First-principles data

1. ordered PbZr₀.₁₂₅Ti₁.₈₇₅O₆ (space group Cm): B3LYP unit cell volume (144 atoms) 1786 Å³
2. WOCl2 (space group C2/m): r²SCAN+rVV10 unit cell volume 302.7 Å³, number of atoms in the cell 16
3. Hg₂CsBr₅ (space group P2₁/m): r²SCAN+rVV10 unit cell volume 539.4 Å³, number of formula units Z 2
4. Al₂RhFe (space group P4/mmm): HSE06 unit cell volume 49.15 Å³, number of atoms in the cell 4
5. SnCuMg (space group P4/nmm): r2SCAN unit cell volume (Z = 2) 115.9 Å³
6. In₂PdLa₆ (space group P-62m): r2SCAN unit cell volume 287.1 Å³, number of atoms in the cell 9
7. Li8TiO6 (space group P63cm): MACE-MPA-0 (machine-learned potential) unit cell volume (30 atoms) 298.0 Å³
8. PtRh₂V (space group P4/mmm): OFR2 unit cell volume (4 atoms) 54.69 Å³